Simulation summary

Y6Ir4AgAu intermetallic [I4/mmm, tetragonal]; HSE06; conventional cell volume (Z = 2): 504.9 Å³
Pd2AgSn8 intermetallic [C2/m, monoclinic]; PBEsol; conventional cell volume (22 atoms): 517.7 Å³
lithium yttrium indium oxide (Li2YInO4) [I-4m2, tetragonal]; PBE; conventional cell volume (16 atoms): 195.5 Å³; volume per atom: 12.22 Å³
InS [P-6m2]; LDA; conventional cell volume: 199.8 Å³; number of formula units Z: 4